Calculated properties

Task: estimate the r²SCAN+rVV10 with HSE06 band edges result for the LaOF (100)/CuInS2 (110) heterojunction.
Answer: valence offset (film less substrate) -2.58 eV and conduction offset (film less substrate) 2.62 eV

Task: estimate the r²SCAN+rVV10 with HSE06 band edges result for the Rb2HgO2 (110)/TiO2 (100) [P42/mnm] heterojunction, fit 2.
Answer: valence offset (film less substrate) 2.19 eV and conduction offset (film less substrate) 2.21 eV

Task: estimate the r²SCAN+rVV10 with HSE06 band edges result for the Sr2B2O5 (101)/Ta3N5 (001) heterojunction.
Answer: valence offset (film less substrate) -2.34 eV and conduction offset (film less substrate) 1.59 eV

Q: What does r²SCAN+rVV10 with HSE06 band edges give for the Cu2SiSe3 (010)/InGaSb2 (100) [zincblende (110)] heterojunction?
A: The valence offset (film less substrate) is -0.62 eV and the conduction offset (film less substrate) is 0.68 eV.

Q: What does r²SCAN+rVV10 with HSE06 band edges give for the SrS (100)/PbTe (100) heterojunction?
A: The valence offset (film less substrate) is -0.760 eV and the conduction offset (film less substrate) is 2.27 eV.

Q: What does r²SCAN+rVV10 with HSE06 band edges give for the InGaAs2 (100) [zincblende (110)]/Ba2PCl (10-14) heterojunction?
A: The valence offset (film less substrate) is -0.0154 eV and the conduction offset (film less substrate) is -1.27 eV.

Task: estimate the r²SCAN+rVV10 with HSE06 band edges result for the ε-GaSe (0001)/trigonal La2O3 (0001) heterojunction.
Answer: valence offset (film less substrate) 0.697 eV and conduction offset (film less substrate) -2.80 eV

Q: What does HSE06 give for the BeTe (110)/Ga2AsP (100) [zincblende (110)] heterojunction (remark: not checked against measurements)?
A: The valence offset (film less substrate) is 0.07 eV and the conduction offset (film less substrate) is 0.68 eV.